DFT results

Compound & Space group & Functional & Result \\
\hline
La₃YCu₂O₈ (lanthanum yttrium copper oxide) & No. 99 & DFT (r2SCAN) & E(VB) − E(VB−1) in the spin channel of the valence-band maximum 0.09 eV \\
CsRuBr₆ (cesium ruthenium bromide) & No. 216 & r2SCAN+rVV10 & E(VB) − E(VB−1) in the spin channel of the valence-band maximum 0.00 eV \\
NaCoZrSe3 & P21/m & DFT (r2SCAN) & E(VB) − E(VB−1) in the spin channel of the valence-band maximum 0.29 eV \\
BiCdFeO₄ (bismuth cadmium iron oxide) & No. 63 & r2SCAN+U & E(VB) − E(VB−1) in the spin channel of the valence-band maximum 0.71 eV \\
C₁₀H₁₄CoN₈O₂ & No. 12 & r2SCAN+rVV10 & E(VB) − E(VB−1) in the spin channel of the valence-band maximum 0.11 eV \\
VCoAs (vanadium cobalt arsenide) & No. 62 & DFT (r2SCAN) & E(VB) − E(VB−1) in the spin channel of the valence-band maximum 0.02 eV \\
Fr₂NaMoBr₆ (francium sodium molybdenum bromide) & No. 225 & r2SCAN+U+rVV10 & E(VB) − E(VB−1) in the spin channel of the valence-band maximum 0.10 eV \\
U₂H₂BrCl₃ & No. 156 & r2SCAN+rVV10 & E(VB) − E(VB−1) in the spin channel of the valence-band maximum 0.00 eV \\
Co(SO₄)F & No. 2 & r2SCAN+U & E(VB) − E(VB−1) in the spin channel of the valence-band maximum 0.09 eV \\
KGdSeS & No. 160 & r2SCAN+rVV10 & E(VB) − E(VB−1) in the spin channel of the valence-band maximum 0.00 eV \\
Rb₃PaPu₃Se₈ (rubidium protactinium plutonium selenide) & No. 166 & r2SCAN+rVV10 & E(VB) − E(VB−1) in the spin channel of the valence-band maximum 0.60 eV; depth of the opposite-spin valence-band top below the VBM 1.88 eV \\
GdVO4 & I41/a & DFT (r2SCAN) & E(VB) − E(VB−1) in the spin channel of the valence-band maximum 0.00 eV \\
Na3Ba2NpSe6 & C2/m & r2SCAN+rVV10 & E(VB) − E(VB−1) in the spin channel of the valence-band maximum 0.00 eV \\
Ag₂NiI₄ (silver nickel iodide) & No. 42 & r2SCAN+U+rVV10 & E(VB) − E(VB−1) in the spin channel of the valence-band maximum 0.15 eV \\
CaNiGe2O6 & C2/c & r2SCAN+U & E(VB) − E(VB−1) in the spin channel of the valence-band maximum 0.00 eV \\
Cs2KNpF6 & R-3m & DFT (r2SCAN) & E(VB) − E(VB−1) in the spin channel of the valence-band maximum 0.00 eV \\